Q: What does r2SCAN meta-GGA give for GaTaTiN [P-6m2, No. 187]?
A: The R at λ = 450 nm is 56 %, the R at λ = 550 nm is 51 %, the R at λ = 633 nm is 50 % and the R at λ = 650 nm is 51 %.